With HISS, we obtain for AsTe (space group #225) a unit cell volume (Z = 4) of 199.5 Å³.
Calculations on B₂NP (space group #156) with r2SCAN+D3(BJ) yield a unit cell volume (Z = 3) of 120.2 Å³.
Calculations on Lu (space group P63/mmc) with DFT (PBE) yield a cell volume V (2 atoms) of 58.34 Å³.
Calculations on delafossite CuSmO₂ with r2SCAN meta-GGA yield a cell volume V (hexagonal axes, 12 atoms) of 198.1 Å³.
Calculations on Ni₇Ca₆ (space group #166) with r2SCAN meta-GGA yield a cell volume (hexagonal axes) of 734.0 Å³ and a number of atoms in the cell of 39.
With r2SCAN+rVV10, we obtain for Sb₄PTe₇ (space group #164) a unit cell volume (12 atoms) of 371.8 Å³.
With MACE-MPA-0 (machine-learned potential), we obtain for CaO₂ (space group #205) a volume of the unit cell (12 atoms) of 160.5 Å³.
With PET-OMat-S (machine-learned potential), we obtain for CoAuSn6 (space group R-3) a unit cell volume (hexagonal axes) of 595.8 Å³ and a number of atoms in the cell of 24.